Q: What does PET-OMat-S (machine-learned potential) give for orthorhombic Si2CSn (Fmm2)?
A: The unit cell volume (16 atoms) is 303.3 Å³ and the volume per atom is 18.96 Å³.

Task: estimate the PBEsol result for rhombohedral copper antimony disulfide (R3m).
Answer: unit cell volume (hexagonal axes) 255.5 Å³ and number of atoms in the cell 12

Q: What does PET-OMat-S (machine-learned potential) give for monoclinic Rb2WO2F4 (C2/m)?
A: The unit cell volume (18 atoms) is 326.9 Å³ and the volume per atom is 18.16 Å³.

Q: What does r²SCAN+rVV10 give for triclinic Lu(SeO3)F (P-1)?
A: The unit cell volume is 179.5 Å³ and the number of formula units Z is 2.

Task: estimate the r2SCAN result for trigonal AlInCr2O8 (P-3m1).
Answer: unit cell volume 170.2 Å³ and number of formula units Z 1

Q: What does optB86b-vdW give for monoclinic Bi3SbS4Te2 (Pm)?
A: The unit cell volume is 283.5 Å³, the number of formula units Z is 1 and the volume per atom is 28.35 Å³.

Task: estimate the PBE+U result for monoclinic Cs2MnP2O7 (Cc).
Answer: unit cell volume (Z = 4) 981.1 Å³

Task: estimate the PET-OMat-S (machine-learned potential) result for alpha-PbO2-type titania.
Answer: unit cell volume 126.2 Å³, number of atoms in the cell 12 and volume per atom 10.52 Å³

Q: What does HSE06 give for hexagonal TaWGe (P-62m)?
A: The unit cell volume (9 atoms) is 142.7 Å³.

Task: estimate the PBEsol result for cubic CsAlTiO4 (F-43m).
Answer: unit cell volume (28 atoms) 554.4 Å³ and volume per atom 19.80 Å³

Task: estimate the PBEsol result for tetragonal Fe2TlSe2 (I4/mmm).
Answer: unit cell volume 195.6 Å³ and number of formula units Z 2

Q: What does r²SCAN+rVV10 give for tetragonal CdMgSn (P4/nmm)?
A: The unit cell volume (Z = 2) is 142.2 Å³.

Task: estimate the PBEsol result for trigonal Pt3Bi2 (P-3m1).
Answer: unit cell volume (5 atoms) 112.6 Å³

Q: What does EAM (force field) give for Ta6Al7 (R-3m)?
A: The unit cell volume (hexagonal axes, Z = 3) is 682.7 Å³ and the volume per atom is 17.51 Å³.

Task: estimate the PBEsol result for In2GaAlSb4 (Pm).
Answer: unit cell volume 253.6 Å³ and number of formula units Z 1

Q: What does r²SCAN+rVV10 give for tetragonal Tl10Hg3Cl16 (I4/m)?
A: The unit cell volume (58 atoms) is 1635 Å³ and the volume per atom is 28.19 Å³.

Q: What does PET-OMAD-S (machine-learned potential) give for monoclinic ordered Mg0.25Zn0.75S (Cm)?
A: The unit cell volume (16 atoms) is 320.5 Å³.

Task: estimate the PBE result for CuAu-ordered In0.5Ga0.5Sb.
Answer: unit cell volume (4 atoms) 134.6 Å³

Q: What does r²SCAN+rVV10 give for monoclinic PbTb2Te4 (P2/m)?
A: The unit cell volume is 248.8 Å³ and the number of atoms in the cell is 7.

Task: estimate the AM05 result for tetragonal LaNiZnGe2 (I-4m2).
Answer: unit cell volume (Z = 2) 177.3 Å³ and volume per atom 17.73 Å³

Task: estimate the r2SCAN result for triclinic GdY2Sc3O6(O2)3 (P1).
Answer: unit cell volume 212.9 Å³ and number of formula units Z 1

Task: estimate the HSE06 result for rhombohedral SrBi2HfO6 (R3).
Answer: unit cell volume (hexagonal axes, Z = 3) 484.3 Å³ and volume per atom 16.14 Å³

Q: What does r2SCAN give for triclinic CsK3Sn2Cl8 (P1)?
A: The unit cell volume is 441.4 Å³, the number of formula units Z is 1 and the volume per atom is 31.53 Å³.

Task: estimate the SCAN result for gray As (R-3m).
Answer: unit cell volume (hexagonal axes) 129.7 Å³, number of atoms in the cell 6 and volume per atom 21.62 Å³